First-principles data

Within r2SCAN+U+rVV10, Cd2MnI6 in P-31m is found to have a formation energy of -0.8 eV per atom.
La4BiTe3 in I4/mmm was studied in r2SCAN+rVV10, where its mean Bader basin volume (La) equals 24.9 Å³, its mean Bader basin volume (Bi) equals 45.9 Å³ and its mean Bader basin volume (Te) equals 43.2 Å³.